Calculated properties

1. GdYb2VO6 [C2/m, No. 12]: r2SCAN+U ΔE_hull 158 meV/atom, Fermi-level density of states 1.05 per eV per atom, Sommerfeld parameter γ from the bare DOS at EF 24.7 mJ/(mol K²), volumetric mass density 8.45 g/cm^3, formation energy with SOC -3.252 eV atom⁻¹
2. CrCo4Al5 [P4/mmm, No. 123]: r2SCAN ΔE_hull 23 meV/atom, cohesive energy (E_coh) 4.49 eV atom⁻¹, Fermi-level density of states 0.25 per eV per atom, Sommerfeld parameter γ from the bare DOS at EF 5.9 mJ/(mol K²), volumetric mass density 5.82 g/cm^3
3. MgHfNi4 [F-43m, No. 216]: r2SCAN ΔE_hull 2 meV/atom, cohesive energy (E_coh) 4.83 eV atom⁻¹, Fermi-level density of states 0.67 per eV per atom, Sommerfeld parameter γ from the bare DOS at EF 9.48 mJ/(mol K²), volumetric mass density 9.34 g/cm^3, formation energy with SOC -0.382 eV atom⁻¹
4. Cs2RbCdF6 [Fm-3m, No. 225]: r2SCAN ΔE_hull 20 meV/atom, cohesive energy (E_coh) 3.39 eV atom⁻¹, Fermi-level density of states 0.56 per eV per atom, Sommerfeld parameter γ from the bare DOS at EF 13.2 mJ/(mol K²), volumetric mass density 4.51 g/cm^3